{"formula": "C", "sg": "Fd-3m", "xc": "LCBOP (force field)", "unit cell volume (8 atoms) [Å³]": 45.32}
{"formula": "Ho4Pd10In21", "sg": "C2/m", "xc": "DFT-r2SCAN", "volume of the unit cell (70 atoms) [Å³]": 1460}
{"formula": "HfZr3S6Se2", "sg": "R-3m", "xc": "WC", "unit cell volume (hexagonal axes) [Å³]": 836.8, "number of formula units Z": 3}
{"formula": "Sc2RuIr", "sg": "P4/mmm", "xc": "OFR2", "unit cell volume (Z = 1) [Å³]": 64.77}
{"formula": "La₂NiIn₅Ga₅", "sg": "I4̄m2, No. 119", "xc": "DFT-PBE", "volume of the conventional unit cell [Å³]": 619.6, "number of formula units Z": 2}
{"formula": "CdHg3Mg4S2Se6", "sg": "Cm", "xc": "DFT-PBEsol", "conventional cell volume [Å³]": 850.4, "number of atoms in the cell": 32}
{"formula": "Na2CdGe2S6", "sg": "Cc", "xc": "B3LYP", "volume of the unit cell [Å³]": 1160, "number of formula units Z": 4}
{"formula": "NaLiTaNbO6", "sg": "R3", "xc": "AM05", "volume of the unit cell (hexagonal axes) [Å³]": 343.2, "number of atoms in the cell": 30}